Formula & Symmetry & System & Method & Heat of solution of In [eV] & Heat of solution of In at saturation [eV] & Change of volume by one atom of In [Å³] \\
\hline
Hf4N3 & R3m & dilute In solute & DFT-r2SCAN & 1.61 & 1.95 & 3.0 \\